First-principles data

crystal & space group & functional & remark & result \\
\hline
caesium hexafluorobromate (CsBrF$_6$) & R$\bar{3}$m, No. 166 & HSE06 hybrid DFT & - & unit cell volume (hexagonal axes) 485.8 Å³; number of formula units Z 3 \\
Rh$_3$P$_2$ & P$\bar{4}$m2, No. 115 & BEEF-vdW & - & unit cell volume 71.17 Å³; number of formula units Z 1; volume per atom 14.23 Å³ \\
Cu$_2$MnSiSe$_4$ & I$\bar{4}$2m, No. 121 & HSE06 hybrid DFT & - & unit cell volume (Z = 2) 354.0 Å³ \\
KTlLa2Se4 & R-3m & r²SCAN+rVV10 & - & unit cell volume (hexagonal axes, 24 atoms) 762.0 Å³ \\
Y$_2$RhGe$_2$ & C2/m, No. 12 & r2SCAN meta-GGA & - & unit cell volume (20 atoms) 412.4 Å³ \\
V$_2$Mo$_2$O$_{11}$ & P$\bar{1}$, No. 2 & r²SCAN+rVV10 & - & unit cell volume (60 atoms) 752.4 Å³ \\
arsenic (As) & P2$_1$/c, No. 14 & vdW-DF2 & - & unit cell volume 112.3 Å³; number of atoms in the cell 4 \\
DyPd5Ga & P4/mmm & r2SCAN meta-GGA & - & unit cell volume 117.2 Å³; number of formula units Z 1 \\
β-acetonitrile (methyl cyanide) & Cmc2$_1$, No. 36 & HSE06+D3 & - & unit cell volume (Z = 4) 241.7 Å³ \\
AlB$_3$P$_4$ & Pmm2, No. 25 & PBE+D3 & - & unit cell volume 143.8 Å³; number of atoms in the cell 8 \\
Ti$_2$WMn$_2$C$_2$ & I4/mmm, No. 139 & DFT (PBEsol) & - & unit cell volume 156.2 Å³; number of formula units Z 2 \\
LaSiP$_2$F & Pca2$_1$, No. 29 & r2SCAN meta-GGA & - & unit cell volume (Z = 4) 390.0 Å³ \\
rutile VO2 & P42/mnm & DFT-LDA & doubtful & unit cell volume 55.86 Å³; number of atoms in the cell 6; volume per atom 9.310 Å³ \\
V$_2$Ni$_6$Cu & P4$_2$/mnm, No. 136 & r2SCAN meta-GGA & - & unit cell volume 196.9 Å³; number of formula units Z 2 \\
D022 VPt$_3$ & I4/mmm, No. 139 & SevenNet-l3i5 (machine-learned potential) & - & unit cell volume 120.2 Å³; number of formula units Z 2 \\
SnGeS$_4$ & Cmmm, No. 65 & DFT (PBE) & - & unit cell volume 269.3 Å³; number of formula units Z 2 \\